DFT results

Compound, Functional, Unit-cell volume [Å³], Number of formula units Z
scheelite-type potassium tetraoxorhenate(VII), r²SCAN, 406.1, 4